Task: estimate the DFT-PBEsol result for Li7Sc8Cu8BeGa6Al (space group R3m).
Answer: unit cell volume (hexagonal axes) 1359 Å³ and number of atoms in the cell 93

Q: What does DFT (r2SCAN) give for TlSO3F (space group Pnma)?
A: The cell volume (Z = 4) is 389.0 Å³.

Task: estimate the DFT (r2SCAN) result for Nb3Co (space group P4/mmm).
Answer: volume of the unit cell (Z = 1) 64.83 Å³

Q: What does MACE-MPA-0 (a learned potential that was trained on PBE), at its own relaxed structure and not DFT's give for rocksalt RbF (space group Fm-3m)?
A: The conventional cell volume is 187.0 Å³ and the number of atoms in the cell is 8.

Q: What does DFT (r2SCAN) give for InAl2P3 (space group Pmn21)?
A: The unit-cell volume is 264.9 Å³ and the number of formula units Z is 2.

Q: What does SevenNet-l3i5 (machine-learned potential) give for CaRuPb2O6 (space group P21/c)?
A: The cell volume (Z = 2) is 286.2 Å³ and the volume per atom is 14.31 Å³.

Task: estimate the DFT (r2SCAN) result for Ti2Pt3 (space group Fmmm).
Answer: cell volume 314.2 Å³ and number of formula units Z 4

Task: estimate the revPBE+D3 result for tolbachite (CuCl2) (space group C2/m).
Answer: unit-cell volume (Z = 2) 125.2 Å³ and volume per atom 20.87 Å³

Task: estimate the DFT (r2SCAN) result for Au2SiSe3 (space group Cc).
Answer: volume of the unit cell (24 atoms) 602.1 Å³

Q: What does PBE+D3(BJ) give for In2SeS (space group R3m)?
A: The unit cell volume (hexagonal axes, 12 atoms) is 329.3 Å³.

Task: estimate the GFN1-xTB (tight binding) result for CuAu-ordered Ga2PAs.
Answer: cell volume 92.69 Å³ and number of atoms in the cell 4

Q: What does DFT (r2SCAN) give for Cu2CdTiS4 (space group P-42m)?
A: The cell volume V is 168.9 Å³ and the number of formula units Z is 1.

Q: What does MACE-MPA-0 (machine-learned potential) give for ZnAlNO (space group Pca21)?
A: The unit-cell volume is 181.7 Å³ and the number of formula units Z is 4.

Task: estimate the DFT (r2SCAN) result for InAlBi2 (space group R3m).
Answer: conventional cell volume (hexagonal axes) 426.5 Å³, number of formula units Z 3 and volume per atom 35.54 Å³

Task: estimate the PBE+U result for CsBe3CoF9 (space group P-6c2).
Answer: cell volume V 407.7 Å³ and number of formula units Z 2

Task: estimate the DFT (r2SCAN) result for HfPd (space group Cmcm).
Answer: unit cell volume (8 atoms) 147.9 Å³

Task: estimate the DFT (r2SCAN) result for Ca2MgSe2F2 (space group R-3m).
Answer: unit cell volume (hexagonal axes) 398.4 Å³, number of formula units Z 3 and volume per atom 18.97 Å³

Task: estimate the DFT (r2SCAN) result for LaCoSi3 (space group Fmm2).
Answer: unit cell volume 334.8 Å³ and number of formula units Z 4

Q: What does r2SCAN+U+rVV10 give for CoMoSeO6 (space group P21212)?
A: The unit cell volume (Z = 2) is 219.2 Å³.

Task: estimate the DFT-PBEsol result for Ru3Pt (space group Imm2).
Answer: volume of the conventional unit cell (Z = 2) 109.8 Å³

Q: What does r2SCAN+rVV10 give for AgGeSiTe4 (space group C2/m)?
A: The unit-cell volume (Z = 4) is 868.3 Å³ and the volume per atom is 31.01 Å³.

Task: estimate the DFT (r2SCAN) result for Sr2HgS3 (space group C2/m).
Answer: unit-cell volume 334.6 Å³, number of atoms in the cell 12 and volume per atom 27.88 Å³

Q: What does r2SCAN+D4 give for CsCl (space group P63/mmc)?
A: The cell volume V (4 atoms) is 169.2 Å³ and the volume per atom is 42.30 Å³.

Task: estimate the DFT (r2SCAN) result for AgTaO3 (space group C2/m).
Answer: unit cell volume 572.1 Å³ and number of atoms in the cell 40